According to r2SCAN meta-GGA, the (010) surface of Cs2TiF4Cl2 (space group C2/m) (3.4 Å film) has a surface IP of 7.18 eV.